First-principles data

| formula | method | intervalley separation from Γ to the lowest X or L valley [eV] |
|---|---|---|
| strained AlIn₃Sb₄ with ε = −1% | HSE with spin-orbit coupling, exact exchange interpolated by composition | 0.314 |